Calculated properties

formula	space group	method	result
ScRh4CuAl2	P4/mmm	r²SCAN	elastic modulus c11 322 GPa; elastic modulus c12 121 GPa; elastic modulus c13 140 GPa; elastic modulus c33 306 GPa; elastic modulus c44 98.1 GPa; elastic modulus c66 78.5 GPa
Y2RuZn16	R3m	r²SCAN	elastic modulus c11 174 GPa; elastic modulus c12 62.2 GPa; elastic modulus c13 61.4 GPa; elastic modulus c33 169 GPa; elastic modulus c44 45.8 GPa; elastic modulus c14 -4.1 GPa
VNi₂TeSe₂	P2₁/m	r2SCAN+rVV10	elastic modulus c44 39.6 GPa; elastic modulus c55 20.9 GPa; elastic modulus c66 18.5 GPa; elastic modulus c15 4.8 GPa; elastic modulus c25 4.9 GPa; elastic modulus c35 26.5 GPa
La₂SrTe₄	Cmcm	r2SCAN+rVV10	elastic modulus c44 11.7 GPa; elastic modulus c55 12.7 GPa; elastic modulus c66 25.2 GPa
RhPSe	Pca2₁	r²SCAN	elastic modulus c11 343 GPa; elastic modulus c12 66.7 GPa; elastic modulus c13 66.2 GPa; elastic modulus c22 311 GPa; elastic modulus c23 62.5 GPa; elastic modulus c33 349 GPa
Ag₂TeO₅	Cc	r²SCAN	elastic modulus c46 13.7 GPa
AlMn₂MgGe₂	P4mm	r²SCAN	elastic modulus c11 128 GPa; elastic modulus c12 36.1 GPa; elastic modulus c13 41.3 GPa; elastic modulus c33 161 GPa; elastic modulus c44 35.8 GPa; elastic modulus c66 40.2 GPa
neodymium monosulfide	Fm3̄m	r²SCAN	elastic modulus c11 228 GPa; elastic modulus c12 25.3 GPa; elastic modulus c44 20.3 GPa